Computed values

| Crystal | Space group | System | Method | Result |
|---|---|---|---|---|
| Lu2Ru1.5Ti0.5O7 | Fd-3m | configurationally random alloy | DFT-r2SCAN | theoretical density 8.37 g/cm³ |
| IrRu3La2Ge4 | P-4m2 | 193Ir Mössbauer parameters | DFT-r2SCAN | iridium isomer shift referenced to metallic iridium -0.45 mm/s |